Computed values

At the LDA level, luzonite-type Ga3InP4 shows a volume of 21 Å³/atom.